Simulation summary

crystal; symmetry; theory; ΔE(VB1–VB2) [eV]
K₃YAs₂O₈; P3̄m1, #164; DFT-r2SCAN; 0.00
rubidium magnesium phosphate (RbMgPO₄); Pnma, #62; DFT-r2SCAN; 0.00
AgRbI₂; Cmcm, #63; r2SCAN+rVV10; 0.16
VSrF₇; P2₁/m, #11; DFT-r2SCAN; 0.06
SmLiP₄O₁₂; C2/c, #15; DFT-r2SCAN; 0.00
Cs₂SiH₆; P3̄m1, #164; DFT-r2SCAN; 0.00
RhPbCsCl₆; P312, #149; r2SCAN+rVV10; 0.35
MgLaKS₃; Pnma, #62; r2SCAN+rVV10; 0.00
AlCdNaF₆; Pnma, #62; DFT-r2SCAN; 0.00
Al₄SrSb₂O₁₂; I4/m, #87; DFT-r2SCAN; 0.30
C₆H₆CdCl₂N₄; P2₁/c, #14; r2SCAN+rVV10; 0.00
LuKGeS₄; P2₁, #4; r2SCAN+rVV10; 0.00
KNa2TlI4; P2/m; r2SCAN+rVV10; 0.57
Na4Pa3TaN8; R-3m; DFT-r2SCAN; 0.00
BaIr4Se8; C2/m; DFT-r2SCAN; 0.00
BaZn₂B₂O₆; P2₁2₁2₁, #19; DFT-r2SCAN; 0.00
FrYSe₂O₈; P3̄, #147; DFT-r2SCAN; 0.00
Dy₂₁Cs₆S₃₄Cl; C2/m, #12; r2SCAN+rVV10; 0.01
Sb₃NS₃; P6₃/m, #176; r2SCAN+rVV10; 0.00
C₁₆H₁₆O₁₄U; P1̄, #2; r2SCAN+rVV10; 0.36
La₂OSe₂; Ibam, #72; DFT-r2SCAN; 0.01
NbPa₃Tl₄O₁₂; Im3̄m, #229; DFT-r2SCAN; 0.00
AuK₃Cs₂P₂; P6₃/mmc, #194; r2SCAN+rVV10; 0.04
C₁₄H₁₅N₃O₃; P1̄, #2; r2SCAN+rVV10; 0.19
KLiGeCl4; P21/m; r2SCAN+rVV10; 0.26
TlHF₃; C2/c, #15; DFT-r2SCAN; 1.49
tellurium-I; -; r2SCAN+rVV10; 0.00
(C₄H₈O₂S₂)(C₄H₆O₄); P1̄, #2; r2SCAN+rVV10; 0.01
tetragonal tungsten bronze Ta₄TiBa₃O₁₅; P4/mbm, #127; DFT-r2SCAN; 0.00